DFT results

cubic PrMg2 (Fd-3m) / r2SCAN / Mg–Mg nearest-neighbor distance 3.08 angstrom / first-neighbor distance r(Pr–Mg) 3.61 angstrom
orthorhombic K3TlP2O7 (C222_1) / r2SCAN / first-neighbor distance r(P–O) 1.52 angstrom / first-neighbor distance r(Tl–O) 2.57 angstrom / first-neighbor distance r(K–O) 2.63 angstrom
RbK(OH)2 (I4/m) / r2SCAN / first-neighbor distance r(O–H) 0.97 angstrom / first-neighbor distance r(K–O) 2.68 angstrom / first-neighbor distance r(Rb–O) 3.08 angstrom
CaCuSn2 (Cmcm) / r2SCAN / first-neighbor distance r(Cu–Sn) 2.51 angstrom / first-neighbor distance r(Ca–Sn) 3.38 angstrom
cubic PdCu3Ga8 (Pm-3m) / r2SCAN / first-neighbor distance r(Cu–Ga) 2.49 angstrom / first-neighbor distance r(Pd–Ga) 2.56 angstrom
triclinic GaV2O5 (P-1) / r2SCAN / first-neighbor distance r(V–O) 1.76 angstrom / first-neighbor distance r(Ga–O) 1.80 angstrom
monoclinic Cs3RbRe2O8 (C2/m) / r2SCAN / first-neighbor distance r(Re–O) 1.76 angstrom / first-neighbor distance r(Rb–O) 2.81 angstrom / first-neighbor distance r(Cs–O) 2.87 angstrom
monoclinic Rb3CeNp2S6 (C2/m) / r²SCAN+rVV10 / first-neighbor distance r(Np–S) 2.84 angstrom / first-neighbor distance r(Ce–S) 2.87 angstrom / first-neighbor distance r(Rb–S) 3.32 angstrom
monoclinic AgRhTe4 (P2/m) / r²SCAN+rVV10 / first-neighbor distance r(Rh–Te) 2.65 angstrom / first-neighbor distance r(Ag–Te) 2.74 angstrom
monoclinic ZnGe13Si17P (Pm) / r2SCAN / first-neighbor distance r(Si–P) 2.26 angstrom / first-neighbor distance r(Zn–P) 2.34 angstrom / Si–Si nearest-neighbor distance 2.35 angstrom / first-neighbor distance r(Ge–P) 2.36 angstrom / first-neighbor distance r(Ge–Si) 2.39 angstrom / first-neighbor distance r(Zn–Si) 2.39 angstrom
KAgTeBr6 (P312) / r²SCAN+rVV10 / first-neighbor distance r(Te–Br) 2.73 angstrom / first-neighbor distance r(Ag–Br) 2.85 angstrom / first-neighbor distance r(K–Br) 3.23 angstrom
Ra3SrS4 (Cmmm) / r²SCAN+rVV10 / first-neighbor distance r(Sr–S) 3.12 angstrom / first-neighbor distance r(Ra–S) 3.23 angstrom
tetragonal BaTi2Nb2O6 (P4/mmm) / r²SCAN+U / first-neighbor distance r(Ti–O) 1.96 angstrom / first-neighbor distance r(Nb–O) 2.05 angstrom / first-neighbor distance r(Ba–O) 2.87 angstrom
hexagonal Nb3Se3S (P6_3/m) / r2SCAN / first-neighbor distance r(Nb–Se) 2.58 angstrom / first-neighbor distance r(Nb–S) 2.63 angstrom
TmCo2Ge2 (I4/mmm) / r2SCAN / first-neighbor distance r(Co–Ge) 2.32 angstrom / first-neighbor distance r(Tm–Ge) 3.04 angstrom
hexagonal CrSe2 (P6_3/mmc) / r²SCAN+rVV10 / first-neighbor distance r(Cr–Se) 2.47 angstrom